At the r²SCAN+rVV10 level, Ta2Te3 [C2/m] shows an interlayer sliding barrier of 2.13 meV/Å^2 and a sliding energy barrier (higher value if there are two interlayer gaps) of 2.13 meV/Å^2. According to r²SCAN+D4, BSe [R3m] has an interlayer sliding barrier of 0.85 meV/Å^2 and a sliding energy barrier (higher value if there are two interlayer gaps) of 0.85 meV/Å^2. At the rev-vdW-DF2 level, BiSBr (bismuth thiobromide) [P-3m1] shows an interlayer sliding barrier of 1.16 meV/Å^2 and a sliding energy barrier (higher value if there are two interlayer gaps) of 2.48 meV/Å^2.